First-principles data

hexagonal In3Sc10Te3 [No. 189] | r²SCAN+rVV10 | average volume per atom: 22.9 Å³ per atom
BSeF [P3m1] | r²SCAN+rVV10 | energy per unit area required to peel a layer from the bulk: 16.2 meV/Å² | exfoliation energy: 50 meV atom⁻¹ | vacuum level difference between the two sides of the monolayer: 1.64 eV | layer height h from lowest to highest nucleus: 2.25 Å